Simulation summary

When monoclinic RbZnInI4 (P21/m) is calculated with r2SCAN+rVV10, the energy above the hull (EAH) is 17 meV atom⁻¹, the atomisation energy per atom is 2.49 eV per atom, the volumetric mass density is 4.59 g/cc and the DFT+SOC formation energy is -0.911 eV per atom.